{"formula": "trigonal Ca3Cd2Ga", "sg": "P-3m1, trigonal", "xc": "DFT (r2SCAN)", "convex hull distance ΔE_hull [meV/atom]": 14, "crystal binding energy relative to isolated atoms [eV atom⁻¹]": 2.29, "D(E_F) [per eV per atom]": 0.51, "bare Sommerfeld coefficient [mJ/(mol K²)]": 7.14, "crystallographic density D_x [g/cm^3]": 4.32}
{"formula": "tetragonal Pd7SnBi2P2", "sg": "I4/mmm, tetragonal", "xc": "DFT (r2SCAN)", "convex hull distance ΔE_hull [meV/atom]": 49, "crystal binding energy relative to isolated atoms [eV atom⁻¹]": 4.02, "D(E_F) [per eV per atom]": 0.33, "bare Sommerfeld coefficient [mJ/(mol K²)]": 9.4, "crystallographic density D_x [g/cm^3]": 9.72, "DFT+SOC formation energy [eV atom⁻¹]": -0.396}
{"formula": "tetragonal RuCo8", "sg": "I4/mmm, tetragonal", "xc": "PBEsol+DMFT", "Sommerfeld coefficient γ [mJ/(mol K²)]": 73.899}
{"formula": "cubic FeBe5", "sg": "F-43m, cubic", "xc": "DFT (r2SCAN)", "convex hull distance ΔE_hull [meV/atom]": 77, "D(E_F) [per eV per atom]": 0.33, "bare Sommerfeld coefficient [mJ/(mol K²)]": 4.68, "crystallographic density D_x [g/cm^3]": 3.31, "lab value": "FeBe5 (phase not stated): density 3.289 g/cm³ (X-ray density)"}
{"formula": "monoclinic RuFeP2", "sg": "P21/m, monoclinic", "case": "+1% biaxial strain parallel to (001)", "xc": "PBEsol+DMFT", "Sommerfeld coefficient γ [mJ/(mol K²)]": 8.164}
{"formula": "orthorhombic Ti6SiC4", "sg": "Cmcm, orthorhombic", "xc": "r²SCAN+DMFT at 600 K with a fixed double counting", "magnetic-ion contribution to the states at the poorer edge of the DMFT gap (0 if there is no gap or a wide band sets it) [%]": 0.00, "electronic heat capacity coefficient by DMFT [mJ/(mol K²)]": 8.5}
{"formula": "cubic MgTi2O4", "xc": "PBEsol+DMFT", "Sommerfeld coefficient γ [mJ/(mol K²)]": 20.237}
{"formula": "orthorhombic MgNiB4", "sg": "Cmmm, orthorhombic", "xc": "DFT (r2SCAN)", "convex hull distance ΔE_hull [meV/atom]": 69, "crystal binding energy relative to isolated atoms [eV atom⁻¹]": 5.36, "D(E_F) [per eV per atom]": 0.30, "bare Sommerfeld coefficient [mJ/(mol K²)]": 4.20, "crystallographic density D_x [g/cm^3]": 4.05}
{"formula": "orthorhombic SrRhCu2", "sg": "Pmmn, orthorhombic", "xc": "DFT (r2SCAN)", "convex hull distance ΔE_hull [meV/atom]": 53, "crystal binding energy relative to isolated atoms [eV atom⁻¹]": 3.88, "D(E_F) [per eV per atom]": 0.43, "bare Sommerfeld coefficient [mJ/(mol K²)]": 4.04, "crystallographic density D_x [g/cm^3]": 6.64}
{"formula": "L12 Cu3Ag", "sg": "Pm-3m, cubic", "xc": "DFT (r2SCAN)", "vibrational contribution to the entropy at 50 K [J/(mol K)]": 14.4, "vibrational contribution to the entropy at 100 K [J/(mol K)]": 49.6, "vibrational contribution to the entropy at 200 K [J/(mol K)]": 106.0, "vibrational contribution to the entropy at 298 K [J/(mol K)]": 143.2, "vibrational contribution to the entropy at 600 K [J/(mol K)]": 211.2, "vibrational contribution to the entropy at 1000 K [J/(mol K)]": 262.0}
{"formula": "tetragonal RhCo2Ni", "sg": "P4mm, tetragonal", "case": "(110) surface, slab thickness = 5.4 Å", "xc": "PBEsol+DMFT", "Sommerfeld coefficient γ [mJ/(mol K²)]": 128.72}
{"formula": "tetragonal ordered Mn3Si0.5Ge0.5C", "sg": "I-42m, tetragonal", "xc": "PBEsol+DMFT", "Sommerfeld coefficient γ [mJ/(mol K²)]": 96.65}